Computed values

When SrBrCl (space group P21/m) is calculated with r2SCAN+rVV10, the hole mass (at 7° from c) is 1.1 m_e, the hole mass (along b) is 3.4 m_e and the hole mass (at 7° from the normal to the bc plane) is 3.5 m_e. We ran r²SCAN on TlIr(SO4)2 (space group P-3) and found that its hole mass (in the ab plane) is 25 m_e.